Computed values

With BEEF-vdW, we obtain for Eu2IBrF2 (space group P4mm) a density of 5.60 g/cm³.
Calculations on Np1 O8 Po1 V2 (space group Imm2, No. 44) with r2SCAN yield a density of 6.64 g/cm³, an energy above competing phases of 74 meV/atom and a cohesive energy of 5.67 eV/atom.
With r2SCAN+rVV10, we obtain for K2Pt (space group I4/mcm) a density of 4.88 g/cm³, a cohesive energy of 2.62 eV/atom and a states at Fermi level of 0.43 per eV per atom.
Calculations on Au2 Ge2 La1 (space group I4/mmm, No. 139) with PBE yield a density of 10.51 g/cm³, a cohesive energy of 4.17 eV/atom and a states at Fermi level of 0.30 per eV per atom.
With PBE, we obtain for H2 Pd1 Ta2 (space group I4/mmm, No. 139) a density of 14.23 g/cm³, an energy above competing phases of 30 meV/atom, a cohesive energy of 5.10 eV/atom and a states at Fermi level of 0.37 per eV per atom.
With r2SCAN+rVV10, we obtain for Al1 Cu1 Li4 Se4 (space group P2_1, No. 4) a density of 3.90 g/cm³, an energy above competing phases of 20 meV/atom and a cohesive energy of 3.66 eV/atom.
Calculations on Ca(OH)2·H2O (space group Pm) with r2SCAN yield a density of 2.20 g/cm³, an energy above competing phases of 32 meV/atom and a cohesive energy of 4.11 eV/atom.
Calculations on Cu1 Mg2 Sc1 (space group P4/nmm, No. 129) with r2SCAN yield a density of 3.41 g/cm³, an energy above competing phases of 25 meV/atom, a cohesive energy of 2.96 eV/atom and a states at Fermi level of 0.56 per eV per atom.
With r2SCAN, we obtain for Cl1 F1 Yb1 (space group P4/nmm, No. 129) a density of 7.34 g/cm³, an energy above competing phases of -45 meV/atom and a cohesive energy of 4.78 eV/atom.
Calculations on PtAg2 (space group P-3m1) with r2SCAN yield a density of 13.92 g/cm³, an energy above competing phases of 0 meV/atom, a cohesive energy of 3.85 eV/atom and a states at Fermi level of 0.35 per eV per atom.
As measured, FeSe (P4/nmm) has a density of 6.7 g/cm³ (300 K) and a cohesive energy of 707 kJ/mol (heats of formation). With r2SCAN, we obtain for FeSe (space group P4/nmm) a density of 5.02 g/cm³ and a cohesive energy of 4.01 eV/atom.
Calculations on Al1 As2 Ga1 In2 Sb2 (space group P-4m2, No. 115) (superlattice with 4/4 periodicity) with r2SCAN yield a density of 5.219 g/cm³, a mean distance to the nearest neighbour of 2.612 Å, a lattice constant a of 4.327 Å, a lattice constant c of 24.47 Å, a mean distance from Sb to its 4 nearest neighbours of 2.717 Å and a mean distance from As to its 4 nearest neighbours of 2.588 Å.
With r2SCAN, we obtain for CeLuO3 (space group Pnma) a density of 8.37 g/cm³ and a cohesive energy of 7.10 eV/atom.
Calculations on Cu1 Mg2 Ni1 (space group Fm-3m, No. 225) with PBE yield a density of 4.76 g/cm³, an energy above competing phases of 55 meV/atom, a cohesive energy of 2.93 eV/atom and a states at Fermi level of 0.44 per eV per atom.
In the lab, ZnB2O4 (phase not stated) shows a density of 4.2 g/cm³ (single crystal). With r2SCAN, we obtain for ZnB2O4 (space group P21/c) a density of 4.24 g/cm³ and a cohesive energy of 5.91 eV/atom.
Calculations on In1 La2 Rh2 (space group P4/mbm, No. 127) with r2SCAN yield a density of 8.50 g/cm³, a cohesive energy of 5.01 eV/atom and a states at Fermi level of 0.56 per eV per atom.